Calculations on ordered AgIn0.5Ga0.5Te2 (I-4, tetragonal) with r2SCAN + SOC (remark: The undoped crystal's own electrons and holes change the coefficient by 10 μV/K or more up to 10¹⁸ per cm³ at 600 K and up to 10¹⁹ at 900 K, and the second set's often at heavier doping and lower temperature too. Those values hang on the gap, and on giving electrons and holes the same relaxation time. r2SCAN usually makes a gap too narrow. HSE06 gives these bands a gap of 0.93 eV) yield an undoped conductivity σ divided by scattering time τ at 300 K of 3.1e-05 ×10¹⁸ per Ω m s, an undoped conductivity σ divided by scattering time τ at 600 K of 0.015 ×10¹⁸ per Ω m s and an undoped conductivity σ divided by scattering time τ at 900 K of 0.15 ×10¹⁸ per Ω m s. Calculations on P-AuBr with r2SCAN + SOC yield a relaxation-time-normalized electrical conductivity of the undoped crystal parallel to the a axis at 900 K of 0.00032 ×10¹⁸ per Ω m s and a c-axis electrical conductivity per relaxation time σ/τ of the undoped material at 900 K of 0.00013 ×10¹⁸ per Ω m s. With HSE06 + SOC, we obtain for Ag1 Se2 Y1 (P-42_1m, tetragonal) an undoped conductivity σ divided by scattering time τ at 900 K of 3.5e-05 ×10¹⁸ per Ω m s. With HSE06 + SOC, we obtain for ordered In0.5Ga0.5N (Pmc2_1, orthorhombic) an undoped conductivity σ divided by scattering time τ at 900 K of 0.00030 ×10¹⁸ per Ω m s. With r2SCAN + SOC, we obtain for chalcopyrite AgInSe2 (remark: The undoped crystal's own electrons and holes change the coefficient by 10 μV/K or more up to 10¹⁸ per cm³ at 600 K and up to 10¹⁹ at 900 K, and the second set's often at heavier doping and lower temperature too. Those values, of which some even have their sign reversed, hang on the gap, and on giving electrons and holes the same relaxation time. r2SCAN usually makes a gap too narrow. HSE06 gives these bands a gap of 0.90 eV) a relaxation-time-normalized electrical conductivity of the undoped crystal parallel to the a axis at 300 K of 0.00068 ×10¹⁸ per Ω m s, a relaxation-time-normalized electrical conductivity of the undoped crystal parallel to the a axis at 600 K of 0.079 ×10¹⁸ per Ω m s, a relaxation-time-normalized electrical conductivity of the undoped crystal parallel to the a axis at 900 K of 0.49 ×10¹⁸ per Ω m s, a c-axis electrical conductivity per relaxation time σ/τ of the undoped material at 300 K of 0.00091 ×10¹⁸ per Ω m s, a c-axis electrical conductivity per relaxation time σ/τ of the undoped material at 600 K of 0.094 ×10¹⁸ per Ω m s and a c-axis electrical conductivity per relaxation time σ/τ of the undoped material at 900 K of 0.56 ×10¹⁸ per Ω m s. Calculations on Bi5CuS8 (C2) with r2SCAN + SOC (remark: The undoped crystal's own electrons and holes change the coefficient by 10 μV/K or more up to 10²⁰ per cm³ at 300 K, up to 10²⁰ at 600 K and up to 10²¹ at 900 K, and the second set's often at heavier doping and lower temperature too. Those values, of which some even have their sign reversed, hang on the overlap, and on giving electrons and holes the same relaxation time. r2SCAN can close a real gap. HSE06 gives these bands a gap of 0.32 eV) yield an intrinsic σ/τ along the most conductive axis at 300 K of 3.5 ×10¹⁸ per Ω m s, an intrinsic σ/τ along the most conductive axis at 600 K of 8.6 ×10¹⁸ per Ω m s, an intrinsic σ/τ along the most conductive axis at 900 K of 14 ×10¹⁸ per Ω m s, an undoped electrical conductivity over relaxation time along the second principal axis at 300 K of 2.5 ×10¹⁸ per Ω m s, an undoped electrical conductivity over relaxation time along the second principal axis at 600 K of 5.6 ×10¹⁸ per Ω m s and an undoped electrical conductivity over relaxation time along the second principal axis at 900 K of 8.5 ×10¹⁸ per Ω m s. With r2SCAN + SOC, we obtain for Ag2 Cu1 S4 Sb1 (I-42m, tetragonal) (remark: The undoped crystal's own electrons and holes change the coefficient by 10 μV/K or more up to 10¹⁹ per cm³ at 300 K, up to 10²⁰ at 600 K and up to 10²⁰ at 900 K, and the second set's often at heavier doping and lower temperature too. Those values, of which some even have their sign reversed, hang on the gap, and on giving electrons and holes the same relaxation time. r2SCAN usually makes a gap too narrow. HSE06 gives these bands a gap of 0.68 eV) an undoped conductivity σ divided by scattering time τ at 300 K of 0.47 ×10¹⁸ per Ω m s, an undoped conductivity σ divided by scattering time τ at 600 K of 1.6 ×10¹⁸ per Ω m s and an undoped conductivity σ divided by scattering time τ at 900 K of 3.9 ×10¹⁸ per Ω m s. Calculations on ordered Cd0.2Zn0.8Te (P3m1, trigonal) with r2SCAN + SOC yield an undoped conductivity σ divided by scattering time τ at 600 K of 2.1e-05 ×10¹⁸ per Ω m s and an undoped conductivity σ divided by scattering time τ at 900 K of 0.0016 ×10¹⁸ per Ω m s. Calculations on ordered Hg0.5Cd0.5Se0.5S0.5 (R3m, rhombohedral) with HSE06 + SOC yield a relaxation-time-normalized electrical conductivity of the undoped crystal parallel to the a axis at 300 K of 1.2e-05 ×10¹⁸ per Ω m s, a relaxation-time-normalized electrical conductivity of the undoped crystal parallel to the a axis at 600 K of 0.011 ×10¹⁸ per Ω m s, a relaxation-time-normalized electrical conductivity of the undoped crystal parallel to the a axis at 900 K of 0.14 ×10¹⁸ per Ω m s, a c-axis electrical conductivity per relaxation time σ/τ of the undoped material at 300 K of 7.6e-06 ×10¹⁸ per Ω m s, a c-axis electrical conductivity per relaxation time σ/τ of the undoped material at 600 K of 0.0075 ×10¹⁸ per Ω m s and a c-axis electrical conductivity per relaxation time σ/τ of the undoped material at 900 K of 0.097 ×10¹⁸ per Ω m s. Calculations on Ge1 Nb3 S6 (P6_3/mcm, hexagonal) with HSE06 + SOC yield a relaxation-time-normalized electrical conductivity of the undoped crystal parallel to the a axis at 300 K of 200 ×10¹⁸ per Ω m s, a relaxation-time-normalized electrical conductivity of the undoped crystal parallel to the a axis at 600 K of 190 ×10¹⁸ per Ω m s, a relaxation-time-normalized electrical conductivity of the undoped crystal parallel to the a axis at 900 K of 190 ×10¹⁸ per Ω m s, a c-axis electrical conductivity per relaxation time σ/τ of the undoped material at 300 K of 8.7 ×10¹⁸ per Ω m s, a c-axis electrical conductivity per relaxation time σ/τ of the undoped material at 600 K of 8.9 ×10¹⁸ per Ω m s and a c-axis electrical conductivity per relaxation time σ/τ of the undoped material at 900 K of 9.4 ×10¹⁸ per Ω m s. Calculations on Pt1 S1 Se1 (P3m1, trigonal) with r2SCAN + SOC (remark: The undoped crystal's own electrons and holes change the coefficient by 10 μV/K or more up to 10¹⁸ per cm³ at 300 K, up to 10¹⁹ at 600 K and up to 10²⁰ at 900 K, and the second set's often at heavier doping and lower temperature too. Those values, of which some even have their sign reversed, hang on the gap, and on giving electrons and holes the same relaxation time. r2SCAN usually makes a gap too narrow. HSE06 gives these bands a gap of 0.58 eV) yield an undoped conductivity σ divided by scattering time τ at 300 K of 0.017 ×10¹⁸ per Ω m s, an undoped conductivity σ divided by scattering time τ at 600 K of 0.77 ×10¹⁸ per Ω m s and an undoped conductivity σ divided by scattering time τ at 900 K of 3.9 ×10¹⁸ per Ω m s. With HSE06 + SOC, we obtain for Ba1 Pt1 Si1 (P2_13, cubic) an undoped conductivity σ divided by scattering time τ at 300 K of 120 ×10¹⁸ per Ω m s, an undoped conductivity σ divided by scattering time τ at 600 K of 120 ×10¹⁸ per Ω m s and an undoped conductivity σ divided by scattering time τ at 900 K of 120 ×10¹⁸ per Ω m s.